1. intermetallic Mn<sub>4</sub>Al<sub>2</sub>InGa (P4/mmm), 1 + 1 superlattice: rVV10 mean atomic volume 14.3 A^3/atom
2. cubic V(100) on top of tetragonal HgCdTe<sub>2</sub>(001) [zincblende (100)]: r2SCAN+rVV10 (remark: this method failed a lab check: work of separation) work of separation 2.10 J/m2
3. Fe(110)/lithium niobate-type LiNbO<sub>3</sub>(11−20): r2SCAN+rVV10 interlayer distance at the interface 1.35 Å
4. intermetallic Nb<sub>10</sub>MnRe (I4/mmm): MACE-MPA-0 (machine-learned potential) lowest q = 0 optical phonon frequency ν<sub>opt</sub> (minus sign if imaginary) 75.08 cm^-1
5. A15 W3Si (Pm-3n): PBEsol + SOC electron-phonon coupling parameter λ<sub>ep</sub> 0.46, relative contribution of the three lowest phonon branches to λ 12 %, superconducting critical temperature T<sub>c</sub> 0.86 K, T<sub>c</sub>^aniso 0.89 K, Tc (McMillan) 0.96 K, Allen–Dynes T<sub>c</sub> 0.97 K; vs measured: superconducting temperature 1.2 K (A15)
6. platinum tin antimonide Pt<sub>9</sub>Sn<sub>2</sub>Sb (P4/mmm): r²SCAN 5d-projected local density of states at the Fermi level per eV per platinum atom 0.26, 5s-projected local density of states at the Fermi level per eV per tin atom 0.011, 5p-projected local density of states at the Fermi level per eV per tin atom 0.17, 5s-projected local density of states at the Fermi level per eV per antimony atom 0.042, 5p-projected local density of states at the Fermi level per eV per antimony atom 0.46
7. intermetallic BaMg<sub>6</sub>Zn<sub>4</sub> (P-6m2): r²SCAN Mg–Zn nearest-neighbor distance 2.69 Å, Zn–Zn nearest-neighbor distance 2.74 Å, Ba–Mg nearest-neighbor distance 3.58 Å
8. intermetallic Sc<sub>2</sub>AgGa<sub>3</sub> (Pmm2), at 4 GPa: PBEsol lowest q = 0 optical phonon frequency ν<sub>opt</sub> (minus sign if imaginary) 82.52 cm^-1
9. indium bismuth antimonide In<sub>2</sub>BiSb (P4mm): PBEsol mean atomic volume 28.4 A^3/atom
10. Ba<sub>4</sub>NaB<sub>3</sub>N<sub>6</sub> (Im-3m): r²SCAN G-modulus 31.9 GPa, Young's modulus 82.6 GPa, negative ratio of transverse to axial strain 0.30, density ρ 4.62 g cm⁻³, bulk modulus B 67.8 GPa, universal anisotropy 0.05; vs measured: density 4.61 g/cm³ (cubic, calculated from X-ray cell)
11. intermetallic Fe<sub>7</sub>Ni<sub>2</sub> (P-3m1), +1.2% biaxial strain in the (0001) plane: PBEsol+DMFT largest local d moment surviving at long times in the paramagnet 2.066 Bohr magnetons, instantaneous d-shell moment (maximum over sites) 2.492 Bohr magnetons
12. palladium tin antimonide Pd<sub>2</sub>Sn<sub>4</sub>Sb (R-3m): r²SCAN reflectance (λ = 450 nm) 71 %, reflectance (λ = 550 nm) 75 %, reflectance (λ = 633 nm) 73 %, reflectance (λ = 650 nm) 73 %
13. InSbSe (Pm): r2SCAN and r2SCAN+rVV10 (remark: signs depend on the cell's orientation) r<sub>42</sub> 0.78 pm/V, r<sub>51</sub> 0.70 pm/V, r<sub>23</sub> -0.37 pm/V, r<sub>31</sub> -0.32 pm/V
14. intermetallic Zn<sub>5</sub>Cu<sub>3</sub> (P4/mmm): PBEsol (remark: without LO-TO splitting) ω<sub>max</sub>(Γ) 213 cm^-1
15. tetragonal HgCdTe<sub>2</sub>(001) [zincblende (100)] on top of cubic CdTe(100): r2SCAN+rVV10 work of separation 0.677 J/m2, minimum distance across the interface d<sub>min</sub> 2.82 Å, interfacial dipole shift -0.0560 eV
16. orthorhombic PdS2 (Pbca): r2SCAN+rVV10 convex hull distance ΔE<sub>hull</sub> 0.0 meV/atom, cohesive energy 3.88 eV per atom, density ρ 4.95 g cm⁻³; vs measured: density 4.71 g/cm³ (orthorhombic)
17. Ca12Ag6Al (Im-3): r²SCAN Al-site V<sub>zz</sub> 0.00 ×10²¹ V/m²
18. Ca6Ge2NF (Fm-3m): r2SCAN shifted to the HSE06 gap absorption coefficient at 589 nm from direct transitions 28 per μm, limiting efficiency of a 0.5-micrometre-thick solar cell based on the direct absorption spectrum 23.2 %
19. CaAg2TiS4 (I-42m): r²SCAN valence-band hole effective mass within the ab plane 1.1 mₑ, effective hole mass along the crystallographic c axis 1.2 mₑ
20. rhodium vanadate (Cm), no spin: r2SCAN+U mean atomic volume 10.2 A^3/atom
21. intermetallic Sc<sub>4</sub>Ru<sub>2</sub>PdIn (R-3m): r²SCAN 3d-projected local density of states at the Fermi level per eV per scandium atom 0.31, 4d-projected local density of states at the Fermi level per eV per ruthenium atom 0.26, 4d-projected local density of states at the Fermi level per eV per palladium atom 0.14, 5s-projected local density of states at the Fermi level per eV per indium atom 0.034, 5p-projected local density of states at the Fermi level per eV per indium atom 0.37
22. Ni5GeTe2 (I4/mmm): HSE06 magnitude of the largest Ni magnetic moment within atomic spheres 0.52 Bohr magnetons
23. weberite-type La3TaO7 (Cmcm): r²SCAN average QTAIM atomic volume of La 18.4 Å3, average QTAIM atomic volume of Ta 9.0 Å3, average QTAIM atomic volume of O 14.4 Å3
24. intermetallic Ti<sub>3</sub>Co<sub>2</sub>Ga (P4/mmm): r2SCAN + SOC μ<sub>orb</sub> of Co (spins ∥ c) 0.041 Bohr magnetons, orbital moment of Co for a-axis magnetisation 0.042 Bohr magnetons